With WC, we obtain for Mo2ZrSi6 (space group C222, orthorhombic) (remark: doubtful: the average over energy may be far from the value at the Fermi level itself, and can even change the other way) a density of states N(E) averaged over approximately E_F ± 0.2 eV of 0.300 states/eV per atom. Calculations on Li3InAl2Te6 (space group I-4) with HSE06 hybrid DFT yield a computed minimum direct band gap of 2.747 eV. Calculations on InMn8V3 (space group P3m1, trigonal) with r2SCAN meta-GGA yield a 5p-projected electron count per In site in the occupied bands of 2.9 and a band center ε_5p − E_F of occupied In states of -3.37 eV. Calculations on AuPS2 (space group Pm, monoclinic) (+2% biaxial strain in the (100) plane) with r²SCAN+D3(BJ) yield a lowest zone-center optical phonon frequency (negative if imaginary) of 104.9 cm^-1. With r2SCAN meta-GGA, we obtain for the Al6TiSc2 (105) surface (space group I41/amd, tetragonal) a surface energy of 1.5 J/m². With HSE06+SOC, we obtain for free holes in zincblende BAs a maximum S²σ/τ at 300 K of 8.3 ×10¹⁰ W/(m K² s), a maximum S²σ/τ at 600 K of 30 ×10¹⁰ W/(m K² s) and a maximum S²σ/τ at 900 K of 59 ×10¹⁰ W/(m K² s). Calculations on WCoPt (space group Imm2) with r2SCAN meta-GGA yield a main component V_zz of the EFG tensor at W of -5.68 ×10²¹ V/m², a main component V_zz of the EFG tensor at Co of -6.59 ×10²¹ V/m², a η_Q(Co) of 0.06, a modulus of the cobalt nuclear quadrupole coupling e²Qq/h of 67.0 MHz and a highest-frequency Co NQR line of 14.3 MHz. With r²SCAN+rVV10, we obtain for (ClO2)NbF6 (space group Pmmn) a conduction-band density-of-states effective mass of 17 m_0, a conduction band effective density of states N_c at 300 K of 1.8e+21 cm⁻³, an energy separation to the next conduction band of 0.00 eV, a hole eff. mass of 3.7 m_0, a m_h* (DOS) of 8.2 m_0 and a 300 K effective density of valence-band states N_V of 5.9e+20 cm⁻³. Calculations on A15 W3Si (space group Pm-3n, cubic) with v2-sregTM yield a density of states N(E) averaged over approximately E_F ± 0.4 eV of 0.434 states/eV per atom. With r²SCAN+rVV10, we obtain for In3SeBr7 (space group P3m1, trigonal) a m_e* in the ab plane of 0.35 m_0 and an electron effective mass along [001] of 0.57 m_0. With HSE06 hybrid DFT, we obtain for ordered MnCoPdGa0.5Al0.5 (space group P-4m2, tetragonal) a V/N of 14 Å3/atom. With r2SCAN meta-GGA, we obtain for RbOCN (space group Ima2, orthorhombic) a V/N of 18 Å3/atom. Calculations on Ta3La2Si4 (space group P21/c, monoclinic) with r2SCAN meta-GGA yield a computed band gap of 0.0 eV. With r2SCAN meta-GGA, we obtain for the (110) surface of ZrTc (space group Pm-3m) a WF of 4.3 eV. Calculations on ordered Cd0.5Zn0.5Te (space group Cm, monoclinic) with SevenNet-0 (machine-learned potential) yield a V/N of 33 Å3/atom. Calculations on WCa2O5 (space group P21/c, monoclinic) with HSE06 hybrid DFT yield a computed E_g (direct) of 4.24 eV, a computed band gap in the presence of spin-orbit coupling of 4.18 eV and a computed spin-orbit-corrected direct band-gap energy of 4.18 eV. Calculations on Ga4CaNaP4 (space group P-3m1, trigonal) (spin-orbit: if heavy) with r2SCAN meta-GGA yield a logarithmic average phonon frequency ω_log in r2SCAN, including any spin-orbit correction of 19.2 meV, a clean-limit λ_L (r2SCAN, SOC-corrected where applicable) of 111 nm, a r2SCAN superconducting coherence length in the clean limit, including any spin-orbit correction of 153 nm, a relative spread of the superconducting gap over the Fermi surface (r2SCAN, with any SOC correction) of 22 % and a λ⟨ω²⟩ (r2SCAN, with any SOC correction) of 268 meV². With r2SCAN meta-GGA, we obtain for SrNiGe2 (space group R-3m) a free-carrier plasma energy without interband screening of 4.56 eV, a minimum principal-axis bare plasma energy ħω_p,min of 3.32 eV, a position of the lowest plasmon resonance of 14.27 eV, a plasmonic figure of merit −ε′/ε″ at 633 nm of 0.00, a percentage of solar radiation absorbed by an opaque slab of 52 % and a light transmittance τ_v of a 10 nm layer of 41 %. Calculations on Ba2GeS5 (space group Cm, monoclinic) with r²SCAN+rVV10 and r²SCAN yield a max. longitudinal piezo coefficient e of 0.52 C/m2, an effective d_33 along the optimum direction of 16.4 pC/N, a maximum shear piezoelectric coefficient d of 43.3 pC/N, a magnitude of the hydrostatic piezoelectric strain constant of 5.8 pC/N, a maximum longitudinal piezoelectric voltage coefficient g_33* of 131 mV m/N and a max. thickness-mode k² of 3.1 %. Calculations on interstitial Mo in ZnTe (space group F-43m) (in the growth that favours it most) with r²SCAN+rVV10 with HSE06 band edges yield a defect formation energy of the -3 charge state for E_F at the valence band edge of 11.70 eV. With GGA-PBEsol, we obtain for AlHgSBr (space group P3m1, trigonal) a mean high-frequency relative permittivity of 5.620 and an isotropically averaged refractive index n(λ → ∞) of 2.371. Calculations on Mg5CaS6 (space group C2/m, monoclinic) with r2SCAN meta-GGA yield an electron effective mass of 0.47 m_0. With r²SCAN+rVV10, we obtain for a film of MgO2H2(0001) [P-3m1] on GaN(111)A [F-43m] an interface separation energy of 0.778 J/m², a shortest interatomic distance across the interface of 1.89 Å and an interfacial dipole energy of -2.65 eV. With r2SCAN meta-GGA, we obtain for RhSc2Y (space group Pnma, orthorhombic) a Curie temperature T_C of 24 K, a mean-field estimate of the ordering temperature of 28 K, a Weiss constant θ of 28 K and an energy span of the magnon dispersion of 78 meV.